Calculations on rock-salt SnSe (space group Fm-3m) with DFT-PBEsol yield an αV/3 (300 K) of 20.26 ×10⁻⁶ K⁻¹, a Grüneisen coefficient at a temperature of 300 K of 2.178, an isobaric heat capacity Cp at room temperature of 50.94 J/(mol K) and an entropy (298.15 K) of 93.76 J/(mol K). In experiments on SnSe (Pnma), the standard entropy is 86.2 J/(mol K) (298 K). In experiments on SnSe (α, Pnma), the heat capacity is 51.9 J/(mol K) (298.15 K, assessed from calorimetry).